Simulation summary

We ran r²SCAN on ScSnO2F (No. 99) and found that its conduction-band Fröhlich electron–phonon coupling constant is 1.81, its electron polaron binding energy Ep is 103 meV, its m*_pol (electron) is 0.53 m_e, its hole Fröhlich coupling constant is 4.03, its E_bind of the hole polaron is 236 meV and its average LO phonon energy is 55 meV.

We ran r²SCAN on Sr2GaVO6 (No. 225) and found that its conduction-band Fröhlich electron–phonon coupling constant is 3.06, its electron polaron binding energy Ep is 251 meV, its m*_pol (electron) is 4.1 m_e, its hole Fröhlich coupling constant is 2.71, its E_bind of the hole polaron is 221 meV and its polaron-renormalised hole mass is 3.2 m_e.